At the DFT (r2SCAN) level, orthorhombic BaSr2PdO5 [Immm] shows a unit cell volume of 274.7 Å³ and a number of atoms in the cell of 18.